Simulation summary

With DFT-PBE, we obtain for Pb2ZrSnO6 (P4mm) a unit cell volume (Z = 1) of 146.1 Å³.
With DFT-r2SCAN, we obtain for Ba4NiBiO8 (Cmmm) a conventional cell volume of 448.5 Å³ and a number of atoms in the cell of 28.
With rVV10, we obtain for C6H10Cl4N4Ni (P-1) a unit cell volume of 300.7 Å³ and a number of formula units Z of 1.
With DFT-PBEsol, we obtain for LaYMn4Si4 (Cmmm) a cell volume V of 315.8 Å³ and a number of atoms in the cell of 20.
Calculations on CsCl-type iron monosilicide with DFT-PBEsol yield a unit cell volume of 20.41 Å³, a number of formula units Z of 1 and a volume per atom of 10.21 Å³.
Calculations on CdGa4O7 (C2/c) with DFT-r2SCAN yield a unit cell volume of 642.7 Å³, a number of atoms in the cell of 48 and a volume per atom of 13.39 Å³.
With HISS, we obtain for Ga5N2Sb3 (R3m) a unit cell volume (hexagonal axes) of 628.0 Å³, a number of atoms in the cell of 30 and a volume per atom of 20.93 Å³.
Calculations on Sr2TiO3F2 (P4/nmm) with DFT-r2SCAN yield a conventional cell volume (16 atoms) of 224.0 Å³.
With PET-OMat-S (machine-learned potential), we obtain for LaPdCuZn (R3m) a volume of the conventional unit cell (hexagonal axes) of 244.8 Å³ and a number of atoms in the cell of 12.
Calculations on Ba2GeTe4 (P21/m) with DFT-PBEsol yield a cell volume V (Z = 2) of 510.8 Å³.
Calculations on Ca2NbN3 (C2/c) with DFT (LDA) yield a volume of the unit cell of 355.2 Å³ and a number of formula units Z of 4.
Calculations on Sr2InRh3O8 (R3m) with DFT-HSE06 yield a conventional cell volume (hexagonal axes, 42 atoms) of 589.9 Å³.
Calculations on HfZrS2Te2 (Pm) with DFT (LDA) yield a cell volume V of 145.0 Å³ and a number of atoms in the cell of 6.
Calculations on CuAu2GeP2 (R-3m) with r2SCAN+rVV10 yield a unit cell volume (hexagonal axes) of 721.8 Å³ and a number of formula units Z of 6.
With r2SCAN+rVV10, we obtain for TiGeSi (Cmcm) a unit cell volume of 180.2 Å³, a number of formula units Z of 4 and a volume per atom of 15.02 Å³.
Calculations on TaWSe2Te2 (P3m1) with r2SCAN+D3(BJ) yield a unit cell volume of 142.9 Å³ and a number of formula units Z of 1.
Calculations on Fr4PuO5 (I4) with r2SCAN+rVV10 yield a cell volume (Z = 2) of 498.4 Å³ and a volume per atom of 24.92 Å³.
With r2SCAN+U, we obtain for Cs2MnF5 (I4mm) a unit cell volume of 357.8 Å³, a number of formula units Z of 2 and a volume per atom of 22.36 Å³.
With DFT-r2SCAN, we obtain for RbCl2F (P4/mmm) a unit-cell volume (4 atoms) of 107.9 Å³ and a volume per atom of 26.97 Å³.
With revTPSS, we obtain for Cu2MnIn (Fm-3m) a volume of the conventional unit cell (Z = 4) of 226.1 Å³.
Calculations on ordered In0.5Al0.5Sb (Cm) with DFT-PBEsol yield a unit cell volume of 607.4 Å³ and a number of atoms in the cell of 24.
Calculations on K3La2HoTe6 (C2/m) with r2SCAN+rVV10 yield a unit cell volume (Z = 2) of 890.2 Å³.
Calculations on Mg2PdAg (Fm-3m) with DFT-PBEsol yield a unit cell volume of 265.0 Å³, a number of atoms in the cell of 16 and a volume per atom of 16.56 Å³.
With DFT-HSE06, we obtain for NaLa3GeMo3O16 (P-4) a volume of the conventional unit cell (Z = 1) of 331.2 Å³.
With DFT-HSE06, we obtain for FrCs2Ag3Sb2 (R-3m) a conventional cell volume (hexagonal axes, Z = 3) of 935.7 Å³.
With EAM (force field), we obtain for D0a TaNi3 a unit-cell volume (Z = 2) of 95.44 Å³.
Calculations on In3GaAs2Sb2 (Pmm2) with N12 yield a unit cell volume (8 atoms) of 238.8 Å³ and a volume per atom of 29.85 Å³.
With DFT-PBE, we obtain for TiVSi4 (F222) a cell volume of 322.6 Å³ and a number of atoms in the cell of 24.
With DFT (LDA), we obtain for digallium tritelluride (Cc) a volume of the unit cell (Z = 4) of 588.9 Å³ and a volume per atom of 29.44 Å³.
Calculations on CdZn6O7 (R3m) with MACE-MPA-0 (machine-learned potential) yield a volume of the conventional unit cell (hexagonal axes, 42 atoms) of 546.2 Å³.
Calculations on La2CuZn (Fm-3m) with DFT-r2SCAN yield a unit cell volume (16 atoms) of 407.2 Å³ and a volume per atom of 25.45 Å³.
Calculations on SnTe3 (P4/mmm) with MS-PBEl yield a conventional cell volume of 127.0 Å³ and a number of atoms in the cell of 4.